crystal; symmetry; method; result
GdNi3; R-3m; r2SCAN; "electrons per atom (filled shells, Gd 5d) 2.4; band centre from the Fermi level (filled shells, Gd 5d) -2.77 eV; electrons per atom (filled shells, Gd 4f) 7.1; band centre from the Fermi level (filled shells, Gd 4f) -4.91 eV; electrons per atom (filled shells, Ni 3d) 8.8; band centre from the Fermi level (filled shells, Ni 3d) -2.01 eV"
Al3Au4Mg2; Cmce; r2SCAN; "electrons per atom (filled shells, Au 5d) 9.6; band centre from the Fermi level (filled shells, Au 5d) -5.65 eV; electrons per atom (filled shells, Al 3p) 2.7; band centre from the Fermi level (filled shells, Al 3p) -3.92 eV"